First-principles data

Calculations on Ag(001) on TiO2(101) (rutile structure) with r2SCAN+rVV10 yield an interfacial separation of 2.14 angstrom.
Calculations on the Ta(110)/CaF<sub>2</sub>(111) (fluorite structure) interface with r2SCAN+rVV10 yield an interfacial separation of 2.31 angstrom.
With r2SCAN+rVV10, we obtain for the Al(001)/AlN(10−10) (wurtzite structure) interface an interfacial separation of 2.07 angstrom.
Calculations on the Ir(111)/Li<sub>2</sub>SiO<sub>3</sub>(100) (lithium metasilicate structure) interface with r2SCAN+rVV10 yield an interfacial separation of 2.59 angstrom.
With r2SCAN+rVV10, we obtain for the CuPd(110)/SiO<sub>2</sub>(0001) (quartz structure) interface an interfacial separation of 2.88 angstrom.
Calculations on the Cu(111)/TeO<sub>2</sub>(101) (paratellurite structure) interface with r2SCAN+rVV10 yield an interfacial separation of 2.02 angstrom.
Calculations on the Ir(111)/AlF<sub>3</sub>(01−12) (rhombohedral trifluoride structure) interface with r2SCAN+rVV10 yield an interfacial separation of 2.29 angstrom.
Calculations on Mo(110) on Ta3N5(011) (pseudobrookite structure) with r2SCAN+rVV10 yield an interfacial separation of 1.14 angstrom.